CsZnInCl6 (P312)
functional: hybrid DFT (HSE06)
unit-cell volume: 291.6 Å³
number of atoms in the cell: 9

Zr2Ti2Au (#65)
functional: SOGGA
cell volume: 373.6 Å³
number of atoms in the cell: 20

Ba3Ca3IrGa2 (P-62m)
functional: DFT (r2SCAN)
unit cell volume: 299.2 Å³
number of atoms in the cell: 9
volume per atom: 33.25 Å³

MgY2HfO6 (#148)
functional: hybrid DFT (HSE06)
conventional cell volume (hexagonal axes, 30 atoms): 375.4 Å³

ZrTi2N4 (#62)
functional: DFT (r2SCAN)
unit cell volume: 289.2 Å³
number of formula units Z: 4

TlSrCrF6 (#74)
functional: r²SCAN+U
unit cell volume: 591.5 Å³
number of atoms in the cell: 36

gamma-TiAl (P4/mmm)
functional: MS2
unit cell volume: 32.10 Å³
number of formula units Z: 1
volume per atom: 16.05 Å³

Na2ReMoO6 (R-3)
functional: SevenNet-0 (machine-learned potential)
conventional cell volume (hexagonal axes): 360.2 Å³
number of formula units Z: 3

Ca4MgZn3Ge4 (#44)
functional: DFT (PBEsol)
cell volume: 510.7 Å³
number of formula units Z: 2

Zn7SeTe6 (#160)
functional: DFT (LDA)
cell volume V (hexagonal axes, 42 atoms): 1115 Å³

Cd5SeTe4 (#160)
functional: Stillinger-Weber (force field)
volume of the conventional unit cell (hexagonal axes): 980.0 Å³
number of formula units Z: 3

Ag2FeGeSe4 (I-42m)
functional: DFT (r2SCAN)
unit cell volume: 396.0 Å³
number of formula units Z: 2
volume per atom: 24.75 Å³